Measured properties

[experimental] Ti0.92Mo0.05Al0.03 (as-quenched): Sommerfeld coefficient = 4.8 mJ/(mol K²)
[experimental] Pd: Sommerfeld coefficient = 9.4 mJ/(mol K²)
[experimental] UIr2Zn20 (heavy fermion, approximate low-temperature C/T, zero field): Sommerfeld coefficient = 451 mJ/(mol K²)
[experimental] NbNi2Ga (Fm-3m, Heusler): Sommerfeld coefficient = 6.5 mJ/(mol K²)
[experimental] SnMo6S8 (Chevrel): Sommerfeld coefficient = 84 mJ/(mol K²)
[experimental] Au: Sommerfeld coefficient = 0.65 mJ/(mol K²)
[experimental] ThPt4Ge12 (polycrystal, filled skutterudite): Sommerfeld coefficient = 40 mJ/(mol K²)
[experimental] PrBa2Cu2.88Ga0.12O6.9 (linear term fitted below Pr magnetic ordering, 0.6 to 5 K): Sommerfeld coefficient = 146 mJ/(mol K²)